DFT results

Within r2SCAN, rhombohedral Ba₃Pd₇In₂ in #166 is found to have a number of electrons in occupied 5p states per Ba atom of 5.9, an occupied Ba 5p band center relative to the Fermi level of -13.86 eV, a number of electrons in occupied 4d states per Pd atom of 9.5, an occupied Pd 4d band center relative to the Fermi level of -2.74 eV, a number of electrons in occupied 5s states per In atom of 1.3 and an occupied In 5s band center relative to the Fermi level of -5.98 eV.

orthorhombic CsKAuP in #40 was studied in MACE-MPA-0 (machine-learned potential) (remark: doubtful: it relaxed to a cell whose proportions differ from the given one's by over 8%), where its E_form equals -0.46 eV/atom.

tetragonal Pd₅SnP in #123 was studied in r2SCAN, where its Bader partial charge averaged over Pd sites equals -0.17 e, its Bader partial charge averaged over Sn sites equals 0.81 e and its Bader partial charge averaged over P sites equals 0.03 e.

Within r2SCAN+rVV10 with HSE06 band edges, a Tm dopant on an In site in orthorhombic InGaAlSb₃ in #44 (Δμ at the growth limit of lowest defect ΔHf) is found to have an E_f(q = +2, EF = E_VBM) of 2.52 eV, an E_f(q = 0, EF = E_VBM) of 1.85 eV, an E_f(q = -1, EF = E_VBM) of 3.65 eV and an E_f(q = -2, EF = E_VBM) of 4.71 eV.

Within r2SCAN, hexagonal SrInAsO in #186 is found to have an EFG tensor eigenvalue Vzz for Sr of 9.24 ×10²¹ V/m², an EFG asymmetry parameter η at the Sr site of 0.00, a Sr quadrupolar coupling constant CQ (absolute value) of 68.1 MHz, a maximum strontium nuclear quadrupole resonance (NQR) frequency of 11.4 MHz, an EFG tensor eigenvalue Vzz for In of -2.63 ×10²¹ V/m² and an EFG asymmetry parameter η at the In site of 0.00.

Within r2SCAN + SOC, triclinic C₁₄H₁₂O₅ in #2 is found to have a spin splitting of the valence band of 0.00 meV, an α (VB spin splitting) of 0.00 eV Å, a conduction-band spin splitting of 0.00 meV and a k-linear conduction-band spin-splitting coefficient of 0.00 eV Å.

Within r2SCAN, cubic MnHfF₆ in #225 is found to have an E_form of -3.66 eV/atom.

Ba3BiFe2O9 in P-3m1 was studied in r2SCAN+U, where its Ba-5d N(EF) per eV per Ba atom equals 0.001, its Bi-6s N(EF) per eV per Bi atom equals 0.024, its Bi-6p N(EF) per eV per Bi atom equals 0.010, its Fe-3d N(EF) per eV per Fe atom equals 0.10 and its O-2p N(EF) per eV per O atom equals 0.089.

monoclinic Ba₂P₂S₆ in #14 was studied in r2SCAN, where its shear modulus μ equals 13 GPa and its modulus of elasticity in tension equals 34 GPa.

Within HSE06, monoclinic Sr₂PtBr₈ in #12 is found to have a calculated bandgap energy of 2.18 eV.

Within r2SCAN+rVV10, monoclinic C₁₂H₁₂I₂N₂Zn in #15 is found to have an EFG tensor eigenvalue Vzz for N of -5.93 ×10²¹ V/m², an EFG asymmetry parameter η at the N site of 0.13, a N quadrupolar coupling constant CQ (absolute value) of 2.93 MHz, a maximum nitrogen nuclear quadrupole resonance (NQR) frequency of 2.29 MHz, an EFG tensor eigenvalue Vzz for Zn of -3.10 ×10²¹ V/m² and an EFG asymmetry parameter η at the Zn site of 0.55.

Within r2SCAN, orthorhombic La₂Ag₅Al₅ in #47 is found to have an elastic stiffness C11 of 176 GPa, an elastic stiffness C12 of 53.5 GPa, an elastic stiffness C13 of 62.3 GPa, an elastic stiffness C22 of 155 GPa, an elastic stiffness C23 of 57.7 GPa and an elastic stiffness C33 of 147 GPa.

Within r2SCAN+U and HSE06, trigonal Ba₃Ta₂VO₉ in #164 is found to have an electronic part of the relative permittivity (εel) of 5.06, an ε_ionic of 17.5, a refractive index n of 2.25, a birefringence δ of 0.000, a R (below Eg) of 0.148 and an electronic part of the polarisability (αel) of 28.3 Å³ per formula unit.

Within HSE06 + SOC, a Cd₀.₀₆₂₅Mg₀.₉₃₇₅S₀.₇₅Te₀.₂₅/CdS heterostructure (substrate: InP(001)) is found to have a CBM of the second layer relative to the first layer of -1.281 eV, a VBM of the first layer relative to the second layer of 0.399 eV, a calculated Eg(first layer) of 2.974 eV and a calculated Eg(second layer) of 2.092 eV.

Within r2SCAN, cubic FeIr₃ in #221 is found to have an electronic density of states at the Fermi level N(EF) of 0.93 per eV per atom.

Within r2SCAN, tetragonal MoPd₂Pt in #139 is found to have a shear modulus μ of 105 GPa, a modulus of elasticity in tension of 276 GPa, a ν of 0.32, a crystal density of 14 g cm⁻³, a bulk modulus of elasticity of 249 GPa and an A^U of 0.59.

Within r2SCAN, orthorhombic Y₆Fe₂Ga in #71 (remark: metallic, and in good metals electrons carry most of the heat) is found to have a ratio of bulk modulus to shear modulus of 1.85, a longitudinal speed of sound of 4.25 km s⁻¹, a speed of sound (transverse waves) of 2.38 km s⁻¹, a mean sound speed of 2.65 km s⁻¹, a Debye temperature θD of 268 K and a minimum lattice thermal conductivity of 0.58 W/m·K.

orthorhombic NdBr₂Cl in #63 was studied in r2SCAN+rVV10 (remark: 4f levels left out), where its calculated smallest valence-to-conduction band separation at the same k-point equals 3.59 eV.

half-Heusler MgCuSb was studied in r2SCAN, where its electronic density of states at the Fermi level N(EF) equals 0.11 per eV per atom.

Within PBE, orthorhombic Fe₃Al₂Si₄ in #63 is found to have a calculated bandgap energy of 0.00 eV.

rhombohedral ordered In₀.₈Ga₀.₂Sb in #160 was studied in r2SCAN (remark: doubtful: two programs disagree under PBEsol), where its κL along the c axis at room temperature equals 10.31 W/m·K.

monoclinic UOIBr in #7 was studied in r2SCAN+rVV10, where its me*[010] equals 3.6 m_0 and its electron effective mass me* along the c direction equals 3.6 m_0.

Within r2SCAN, rhombohedral Mg₂InNpO₆ in #146 is found to have an ab-plane hole mass of 5.2 m_0 and a mh* (∥ c) of 26 m_0.

Y2Rh3Si in P63/mmc was studied in HSE06 (remark: doubtful: it includes the strain energy of another functional's geometry), where its E_form equals -1.11 eV/atom.